DFT results

Task: estimate the r2SCAN+rVV10 result for the titanium disilicide (001) [Fddd]/α-GaGeTe (0001) interface.
Answer: shortest film–substrate distance 3.04 Å and interfacial dipole shift -0.240 eV